Simulation summary

Calculations on neutral Ta on the W site (14-fold site) in Mo2W3Ta2 (C2/m, no. 12) (28 atoms per supercell) with OFR2 yield a density of states within about 0.4 eV of the Fermi energy of 0.567 states/eV per atom. With r2SCAN+rVV10, we obtain for AuBi3Se2 (P-3m1, no. 164) a barrier height for layer gliding of 2.73 meV/Å². Calculations on SnSi3 (Cmcm, no. 63) (ε_biax = -0.75% in the (100) plane) with SevenNet-l3i5 (machine-learned potential) yield a cell volume per atom of 24 Å³/atom. With DFT (r2SCAN), we obtain for CePtSi (I41md) an average QTAIM charge of Ce of 1.64 e, an average QTAIM charge of Pt of -1.75 e and an average QTAIM charge of Si of 0.12 e.